| crystal | space group | theory | result |
|---|---|---|---|
| GdPd | Cmcm | r2SCAN meta-GGA | cell volume (8 atoms) 182.8 Å³; volume per atom 22.85 Å³ |
| NbTiPtSe6 | P3m1, trigonal | HSE06+D3(BJ) | unit cell volume (9 atoms) 183.0 Å³ |
| Mg2TiNbSn2 | P-4m2 | r2SCAN meta-GGA | unit-cell volume 126.6 Å³; number of atoms in the cell 6 |
| MgGa2N2 | R-3m, rhombohedral | HSE06 hybrid DFT | cell volume (hexagonal axes) 174.3 Å³; number of atoms in the cell 15; volume per atom 11.62 Å³ |
| α-cristobalite SiO2 | P41212, tetragonal | r2SCAN meta-GGA | unit-cell volume 171.8 Å³; number of formula units Z 4 |
| K2AgNbO4 | I-4, tetragonal | MACE-MPA-0 (machine-learned potential) | conventional cell volume 327.5 Å³; number of atoms in the cell 16 |
| ordered SrS0.5Te0.5 | P4/mmm, tetragonal | vdW-DF3-opt1 | volume of the unit cell (4 atoms) 127.0 Å³ |
| TiRu2Ni | P4/mmm | PET-OMat-S (machine-learned potential) | volume of the conventional unit cell 53.56 Å³; number of formula units Z 1 |